DFT results

Ag3Sn(100) [Pmmn] on AlGaN2(010) [Pmc21] [wurtzite (10-10)] by r2SCAN+rVV10 (remark: this method failed a lab check: work of separation) -> W_sep 1.58 J m-2
WS2(0001) [P63/mmc] on CaSnO3(0001) [R-3] by r2SCAN+rVV10 -> W_sep 0.452 J m-2, minimum distance across the interface d_min 3.08 angstrom, interface dipole potential step ΔV 0.693 eV
Bi2MoO6(100) [Pca21] on MoSe2(0001) [P63/mmc] by r2SCAN+rVV10 -> W_sep 0.337 J m-2, minimum distance across the interface d_min 3.00 angstrom, interface dipole potential step ΔV 0.254 eV
Hf(0001) on HfO2(210) (polar orthorhombic hafnia structure) by r2SCAN+rVV10 (remark: this method failed a lab check: a work of adhesion's change between two substrates) -> W_sep 2.08 J m-2, work of adhesion (capped at twice the metal surface energy) 2.08 J m-2, Young's contact angle 92 degrees
Sr2Ge(100) [Pnma] on CuGaS2(103) [I-42d] by r2SCAN+rVV10 -> W_sep 1.60 J m-2, minimum distance across the interface d_min 2.25 angstrom, interface dipole potential step ΔV -3.06 eV
Cr(110) bonded to rock salt-type MgO(001) by r2SCAN+rVV10 (remark: this method failed a lab check: a work of adhesion's change between two substrates) -> W_sep 0.900 J m-2, work of adhesion (capped at twice the metal surface energy) 0.896 J m-2, Young's contact angle 136 degrees
Nb2C(100) [Pnma] on Ta2C(10-10) [P-3m1] by r2SCAN+rVV10 -> W_sep 7.87 J m-2, minimum distance across the interface d_min 2.18 angstrom, contact potential Vc -0.386 eV
BiOF(001) [P4/nmm] on Ga2Se3(010) [Cc] by r2SCAN+rVV10 -> W_sep 0.504 J m-2, minimum distance across the interface d_min 1.93 angstrom, interface dipole potential step ΔV -1.08 eV
Fm-3m NaCl(100) on P-421m BaTe3(001) by r2SCAN+rVV10 -> W_sep 0.145 J m-2, minimum distance across the interface d_min 3.25 angstrom, interface dipole potential step ΔV -0.0734 eV
NbP(103) [I41md] on CoPt(100) [P4/mmm] by r2SCAN+rVV10 -> W_sep 3.27 J m-2, minimum distance across the interface d_min 2.14 angstrom, contact potential Vc 0.46 eV
Mo(110) [Im-3m] on Hf2Si(211) [I4/mcm] by r2SCAN+rVV10 -> W_sep 4.90 J m-2, minimum distance across the interface d_min 2.48 angstrom, contact potential Vc 0.38 eV
Na(110) bonded to thortveitite-type Y2Si2O7(110) by r2SCAN+rVV10 (remark: this method failed its lab check) -> W_sep 0.57 J m-2, work of adhesion (capped at twice the metal surface energy) 0.53 J m-2, Young's contact angle 0 degrees
InGaN2(100) [Pmc21] [wurtzite (11-20)] on K2Te(110) [Fm-3m] by r2SCAN+rVV10 -> W_sep 0.664 J m-2, minimum distance across the interface d_min 2.81 angstrom, interface dipole potential step ΔV 0.872 eV
C2/c VS4(11-1) on Immm CsO(011) by r2SCAN+rVV10 -> W_sep 0.271 J m-2, minimum distance across the interface d_min 3.43 angstrom, interface dipole potential step ΔV 2.31 eV
P3121 Se(10-10) on Cmcm BaPdS2(010) by r2SCAN+rVV10 -> W_sep 0.43 J m-2, minimum distance across the interface d_min 2.95 angstrom, interface dipole potential step ΔV 1.23 eV
Ru(0001) [P63/mmc] on YAlO3(110) [Pnma] by r2SCAN+rVV10 (remark: this method failed a lab check: work of separation) -> W_sep 1.21 J m-2
Mg(0001) [P63/mmc] on FePd(101) [P4/mmm] by r2SCAN+rVV10 -> W_sep 2.57 J m-2, minimum distance across the interface d_min 2.53 angstrom, contact potential Vc -0.884 eV
Ca2SnO4(010) [Pbam] on AgAlTe2(103) [I-42d] by r2SCAN+rVV10 -> W_sep 1.37 J m-2, minimum distance across the interface d_min 1.82 angstrom, interface dipole potential step ΔV -2.82 eV
Pb2ZrTiO6(110) [I4mm] [perovskite (100)] on SiSe2(010) [Ibam] by r2SCAN+rVV10 -> W_sep 0.39 J m-2, minimum distance across the interface d_min 2.95 angstrom, interface dipole potential step ΔV 0.87 eV
P63/mmc BaAgSb(0001) on P63mc BeO(11-20) by r2SCAN+rVV10 -> W_sep 0.359 J m-2, minimum distance across the interface d_min 2.97 angstrom, interface dipole potential step ΔV -0.418 eV
NbN(100) [Fm-3m] on GaSb(100) [F-43m] by r2SCAN+rVV10 (remark: this method failed a lab check: work of separation) -> W_sep 1.16 J m-2
KNbO3(010) [Amm2] on BaSnO3(110) [Pm-3m], coincidence cell 2 by r2SCAN+rVV10 -> W_sep 2.84 J m-2, minimum distance across the interface d_min 2.02 angstrom, interface dipole potential step ΔV 0.114 eV
CdGeAs2(110) [I-42d] on K2PtCl4(001) [P4/mmm] by r2SCAN+rVV10 -> W_sep 0.15 J m-2, minimum distance across the interface d_min 3.18 angstrom, interface dipole potential step ΔV 0.74 eV
Na2S5(110) [Pnma] on ZnGa2O4(110) [Fd-3m] by r2SCAN+rVV10 -> W_sep 0.76 J m-2, minimum distance across the interface d_min 2.24 angstrom, interface dipole potential step ΔV -1.00 eV